crystal	space group	case	theory	density of electronic states g(E) within roughly 0.2 eV on either side of the Fermi level [states/eV per atom]
Hf6VAs2	P-62m	(10-10) surface, 19.1 Å film	WC	0.918